First-principles data

Q: What does r2SCAN give for SrMg3(P2O7)2 [P21/c, monoclinic]?
A: The stiffness coefficient c11 is 156 GPa, the stiffness coefficient c12 is 53.1 GPa, the stiffness coefficient c13 is 63.0 GPa, the stiffness coefficient c22 is 146 GPa, the stiffness coefficient c23 is 57.1 GPa and the stiffness coefficient c33 is 213 GPa.

Task: estimate the MS2 result for SrAgIn2Ge [I4mm].
Answer: theoretical electronic band gap 0.00 eV

Task: estimate the r2SCAN result for CsRbLi2Zn2O4 [C222, orthorhombic] (uniaxial [001] strain of -2%).
Answer: mean atomic volume 14.5 Å³ per atom

Task: estimate the r2SCAN result for Rh2NiSi [Fm-3m, cubic].
Answer: 4d orbital population per Rh atom (occupied states) 8.4, barycentre of the filled part of the Rh 4d band referenced to the Fermi energy -3.38 eV, 3d orbital population per Ni atom (occupied states) 8.7, barycentre of the filled part of the Ni 3d band referenced to the Fermi energy -2.26 eV, 3p orbital population per Si atom (occupied states) 2.8 and barycentre of the filled part of the Si 3p band referenced to the Fermi energy -5.11 eV